Calculated properties

Task: estimate the r2SCAN result for EuPd(IO$_{3}$)$_{4}$ (P1, triclinic).
Answer: energy above the ground-state hull 45 meV per atom, atomisation energy per atom 3.24 eV per atom, Fermi-level density of states 0.41 per eV per atom, band-structure Sommerfeld coefficient γ$_{band}$ 17.6 mJ/(mol K²) and volumetric mass density 5.53 g cm⁻³

Task: estimate the r2SCAN result for Sc11Pt4Ga9 (Cmmm).
Answer: energy above the ground-state hull 26 meV per atom, atomisation energy per atom 4.76 eV per atom, Fermi-level density of states 0.43 per eV per atom, band-structure Sommerfeld coefficient γ$_{band}$ 24.5 mJ/(mol K²), volumetric mass density 7.10 g cm⁻³ and formation energy E$_{f}$ calculated with spin–orbit coupling (SOC) -0.894 eV per atom

Q: What does r2SCAN give for Ba$_{5}$Pt$_{2}$In (Immm, orthorhombic)?
A: The energy above the ground-state hull is 80 meV per atom, the atomisation energy per atom is 3.60 eV per atom, the Fermi-level density of states is 0.87 per eV per atom, the band-structure Sommerfeld coefficient γ$_{band}$ is 16.32 mJ/(mol K²), the volumetric mass density is 6.28 g cm⁻³ and the formation energy E$_{f}$ calculated with spin–orbit coupling (SOC) is -0.573 eV per atom.

Q: What does r²SCAN+rVV10 give for Ba$_{2}$AlSbAs (P2$_{1}$/m, monoclinic)?
A: The energy above the ground-state hull is 121 meV per atom, the atomisation energy per atom is 3.83 eV per atom, the Fermi-level density of states is 0.36 per eV per atom, the band-structure Sommerfeld coefficient γ$_{band}$ is 4.25 mJ/(mol K²), the volumetric mass density is 4.73 g cm⁻³ and the formation energy E$_{f}$ calculated with spin–orbit coupling (SOC) is -1.017 eV per atom.

Q: What does r2SCAN give for La$_{2}$Au (C2/m, monoclinic)?
A: The energy above the ground-state hull is 46 meV per atom, the atomisation energy per atom is 4.35 eV per atom, the Fermi-level density of states is 0.83 per eV per atom, the band-structure Sommerfeld coefficient γ$_{band}$ is 5.85 mJ/(mol K²), the volumetric mass density is 8.59 g cm⁻³ and the formation energy E$_{f}$ calculated with spin–orbit coupling (SOC) is -0.603 eV per atom.

Q: What does r2SCAN give for LaAu$_{2}$In (Pmmn, orthorhombic)?
A: The energy above the ground-state hull is 16 meV per atom, the atomisation energy per atom is 4.06 eV per atom, the Fermi-level density of states is 0.50 per eV per atom, the band-structure Sommerfeld coefficient γ$_{band}$ is 4.72 mJ/(mol K²), the volumetric mass density is 11.42 g cm⁻³ and the formation energy E$_{f}$ calculated with spin–orbit coupling (SOC) is -0.771 eV per atom.

Task: estimate the r2SCAN result for Sc3B4 (Immm).
Answer: energy above the ground-state hull 67 meV per atom, atomisation energy per atom 5.97 eV per atom, Fermi-level density of states 0.41 per eV per atom, band-structure Sommerfeld coefficient γ$_{band}$ 6.79 mJ/(mol K²) and volumetric mass density 3.53 g cm⁻³

Task: estimate the r2SCAN result for Ni2Ga2Si (P-3m1).
Answer: energy above the ground-state hull 22 meV per atom, atomisation energy per atom 4.33 eV per atom, Fermi-level density of states 0.24 per eV per atom, band-structure Sommerfeld coefficient γ$_{band}$ 2.80 mJ/(mol K²) and volumetric mass density 7.27 g cm⁻³

Q: What does r2SCAN give for Y2RhB6 (Pbam)?
A: The energy above the ground-state hull is 29 meV per atom, the atomisation energy per atom is 6.33 eV per atom, the Fermi-level density of states is 0.36 per eV per atom, the band-structure Sommerfeld coefficient γ$_{band}$ is 7.65 mJ/(mol K²) and the volumetric mass density is 5.93 g cm⁻³.

Task: estimate the r2SCAN result for LaTiNbIr2 (I-4m2).
Answer: energy above the ground-state hull 0.0 meV per atom, atomisation energy per atom 6.64 eV per atom, Fermi-level density of states 0.54 per eV per atom, band-structure Sommerfeld coefficient γ$_{band}$ 6.40 mJ/(mol K²), volumetric mass density 10.69 g cm⁻³ and formation energy E$_{f}$ calculated with spin–orbit coupling (SOC) -0.780 eV per atom

Q: What does r2SCAN give for Sc$_{3}$Cu$_{2}$Al$_{4}$ (C2/m, monoclinic)?
A: The energy above the ground-state hull is 54 meV per atom, the atomisation energy per atom is 4.26 eV per atom, the Fermi-level density of states is 0.63 per eV per atom, the band-structure Sommerfeld coefficient γ$_{band}$ is 13.32 mJ/(mol K²) and the volumetric mass density is 3.93 g cm⁻³.

Q: What does r²SCAN+rVV10 give for C9H13EuN4O9 (P-1)?
A: The energy above the ground-state hull is 157 meV per atom, the atomisation energy per atom is 4.85 eV per atom, the Fermi-level density of states is 0.15 per eV per atom, the band-structure Sommerfeld coefficient γ$_{band}$ is 13.0 mJ/(mol K²) and the volumetric mass density is 2.48 g cm⁻³.